Computed values

Calculations on tetragonal ordered InAs₀.₅P₀.₅ [P4/mmm, no. 123] (+2.25% [001]/[110] shear strain) with r²SCAN yield a density of electronic states g(E) within roughly 0.2 eV on either side of the Fermi level of 0.546 states/eV per atom and a mean Fermi velocity ⟨vF⟩ of 6.343 10⁵ m/s.
With r²SCAN, we obtain for tetragonal Sr₂Zn₄AlSi₃(001) [P4̄m2, no. 115] (terminated by Sr over Si) a workfunction of 2.0 eV.
With r²SCAN, we obtain for Ag4Au3Ga [Immm] a mean atoms-in-molecules (AIM) basin volume for Ag of 16.5 Å3, a mean atoms-in-molecules (AIM) basin volume for Au of 19.3 Å3 and a mean atoms-in-molecules (AIM) basin volume for Ga of 14.2 Å3.
Calculations on cubic TcC₃O₃Cl [I4̄3m, no. 217] with r²SCAN+rVV10 yield a pressure coefficient of the band gap dE_g/dP of -35.0 meV/GPa, a calculated dE_g/d ln V of 0.51 eV, a calculated dE_g^dir/d ln V of 0.51 eV and an incompressibility K of 14.7 GPa.
Calculations on orthorhombic AgTeO₂(NO₃) [Pbcn, no. 60] with r²SCAN yield a zz component of the Te electric-field-gradient tensor in its principal axis system of -48.3 ×10²¹ V/m² and an electric field gradient asymmetry η at the tellurium nucleus of 0.42.
With PBEsol, with HSE06's band energies, we obtain for rock-salt barium monoxide a share of electron resistivity from LA and TA phonon scattering (nearest 5%) of 5 %, an electron transport relaxation time τe of 12 fs, an electron mobility along the highest-mobility axis (full matrix elements) of 42 cm²/(V s), an n-type Seebeck coefficient magnitude predicted by that model for 10¹⁸ carriers/cm³ of 460 uV/K, a m*_DOS (electrons, HSE06 bands) of 1.17 m₀ and an n-type weighted mobility μn(md*/m0)^(3/2) of 53 cm²/(V s).
With r²SCAN, we obtain for HoWO4Cl [C2/m] a stiffness coefficient c44 of 16.9 GPa, a stiffness coefficient c55 of 37.1 GPa, a stiffness coefficient c66 of 2.7 GPa, a stiffness coefficient c15 of 10.0 GPa, a stiffness coefficient c25 of -1.0 GPa and a stiffness coefficient c35 of -4.7 GPa.
With r²SCAN, we obtain for hexagonal TaNiRh [P6₃/mmc, no. 194] a 400–700 nm absorption cross section per volume of a sphere in water in the small-particle limit of 8.4 μm²/μm³ and a 700–1350 nm absorption cross section per volume of a sphere in water in the small-particle limit of 4.7 μm²/μm³.
Calculations on the (332) surface of willemite-II Si3N4 [I-43d] with r²SCAN yield an E_surf of 3.0 J/m². As measured, Si3N4 (phase not stated) has a mean surface energy of 1.8 J/m² (clean powder).
With r²SCAN, we obtain for monoclinic Sr₂MgIn₂N₄ [C2/m, no. 12] a volume per atom of 16 Å³/atom.
With r²SCAN, we obtain for orthorhombic Cs₂Zn₃O₄ [Ibam, no. 72] a volume per atom of 17 Å³/atom.
With r²SCAN with HSE06 band edges, we obtain for a F self-interstitial in orthorhombic Rb₂MoO₂F₄ [Ama2, no. 40] a number of singly occupied orbitals in the +1 charge state of 0.00, a number of singly occupied orbitals in the 0 charge state of 1 and a number of singly occupied orbitals in the -1 charge state of 0.00.
Calculations on orthorhombic C₁₀H₈N₆Se₂Zn [Cmce, no. 64] with r²SCAN+rVV10 yield a zz component of the Zn electric-field-gradient tensor in its principal axis system of -5.68 ×10²¹ V/m², an electric field gradient asymmetry η at the zinc nucleus of 0.08, a magnitude of the Zn quadrupole coupling constant of 16.8 MHz, a maximum zinc nuclear quadrupole resonance (NQR) frequency of 5.02 MHz, a zz component of the Se electric-field-gradient tensor in its principal axis system of 53.5 ×10²¹ V/m² and an electric field gradient asymmetry η at the selenium nucleus of 0.02.
With r²SCAN, we obtain for orthorhombic Cr₅B₆ [Cmmm, no. 65] a mean atoms-in-molecules (AIM) basin volume for Cr of 8.6 Å3 and a mean atoms-in-molecules (AIM) basin volume for B of 7.7 Å3.
Calculations on orthorhombic K₈Sb₂Se [Immm, no. 71] with r²SCAN+rVV10 shifted to the HSE06 gap yield a refractive index in the long-wavelength limit of 2.35, an electronic part of the relative permittivity (εel) of 5.51, a refractive index at 589 nm of 2.78, an optical anisotropy Δn in the long-wavelength limit of 0.050, a refractive-index anisotropy at 589 nm of 0.243 and a direct absorption edge (α = 1 μm⁻¹) of 1.34 eV.
With G0W0 from HSE06, we obtain for TaMoO5 [C2/c] a G0W0/HSE06 lowest spin-allowed direct bandgap of 1.82 eV, a CBM exchange splitting (G0W0, HSE06 starting point) of 0.29 eV, an Eg (G0W0/HSE06) of 1.76 eV and a valence band edge spin splitting (HSE06+G0W0) of 1.35 eV.
Calculations on hexagonal GeTa₅N₄ [P6̄m2, no. 187] with r²SCAN yield a net spin moment of 0.0 μB/atom.
Calculations on Rb2SeCl4Br2 [I4/mmm] with PET-MAD-S 1.6 (machine-learned potential) yield a modulus of rigidity (Hill average) of 7.57 GPa, an isotropic Young's modulus in the Voigt–Reuss–Hill (VRH) scheme of 19.28 GPa, a C11 of 24.28 GPa, a C12 of 6.33 GPa, a C13 of 11.45 GPa and a C33 of 20.67 GPa.
With r²SCAN, we obtain for tetragonal ZrPd₉Ga₂ [P4/mmm, no. 123] a colour parameter L* of 83, an a* coordinate in CIELAB color space of -3, a b* of -1 and a metric chroma C*ab of 3.
Calculations on hexagonal Ag₃Ni₂O₄ [P6₃/mmc, no. 194] with r²SCAN yield an Ag 4d partial density of states at the Fermi level per eV per Ag atom of 0.093, a Ni 3d partial density of states at the Fermi level per eV per Ni atom of 0.69 and an O 2p partial density of states at the Fermi level per eV per O atom of 0.45.
With r²SCAN+rVV10, we obtain for Y5Ga2Sb2 [Cmce] a modulus of rigidity (G) of 36 GPa and an elastic modulus (E) of 93 GPa.
With r²SCAN, we obtain for BaSr [Imma] an atomisation energy per atom of 1.91 eV per atom and a density of 3.06 g/cm3.
With HSE06+D3, we obtain for a free-standing 2D crystal of monoclinic RhSbSe₄ [C2/m, no. 12] (2-layer slab) an energy of cleavage of 0.3 J/m².
Calculations on trigonal AlB₂N₃ [P3m1, no. 156] (+1% [112̄0] uniaxial strain) with optPBE-vdW yield a volume per atom of 8 Å³/atom.